Simulation summary

At the r²SCAN+rVV10 level, As3 S1 Y4 in #139 shows a cell volume of 377.1 Å³, a number of atoms in the cell of 16 and a volume per atom of 23.57 Å³.
At the r2SCAN level, Hf3 La2 N7 Nb2 in #6 shows a volume of the conventional unit cell (Z = 2) of 358.7 Å³.
According to r2SCAN, Co1 Cu1 Pd2 in #166 has a unit cell volume (hexagonal axes) of 159.6 Å³, a number of atoms in the cell of 12 and a volume per atom of 13.30 Å³.
At the MACE-MPA-0+D3(BJ) (machine-learned potential) level, Al4 As1 P3 in #38 shows a unit cell volume of 331.4 Å³, a number of atoms in the cell of 16 and a volume per atom of 20.71 Å³.
According to LDA, Cd3 S1 Se3 Zn1 in #6 has a unit cell volume of 201.2 Å³ and a number of atoms in the cell of 8.
At the rev-vdW-DF2 level, SrCu2O2 in I41/amd shows a unit cell volume (Z = 4) of 294.0 Å³.
According to HSE06, PtCu3Al in Imm2 has a volume of the unit cell of 130.4 Å³ and a number of formula units Z of 2.
According to r2SCAN, CuCoS2 in R-3m has a volume of the unit cell (hexagonal axes) of 192.7 Å³ and a number of atoms in the cell of 12.
At the PBE level, N2 V1 W1 in #194 shows a volume of the conventional unit cell of 75.34 Å³ and a number of atoms in the cell of 8.
At the PET-OMat-S (machine-learned potential) level, Nb2B3 in Cmcm shows a conventional cell volume (20 atoms) of 204.5 Å³ and a volume per atom of 10.23 Å³.
According to MACE-MPA-0 (machine-learned potential), ReRu in R-3m has a unit cell volume (hexagonal axes, Z = 3) of 87.18 Å³.
At the r2SCAN level, Al3 N1 Zr5 in #193 shows a cell volume (Z = 2) of 330.8 Å³.
According to MACE-MPA-0 (machine-learned potential), Nb2CAs MAX phase has a unit cell volume (8 atoms) of 116.9 Å³ and a volume per atom of 14.61 Å³.
According to optB88-vdW, B1 KBr has a unit cell volume of 282.2 Å³, a number of formula units Z of 4 and a volume per atom of 35.27 Å³.
At the PBE level, CrTiO4 in P2/c shows a volume of the conventional unit cell of 133.4 Å³ and a number of formula units Z of 2.
According to LDA, Al2 Ni1 Y1 in #63 has a unit cell volume of 270.6 Å³ and a number of atoms in the cell of 16.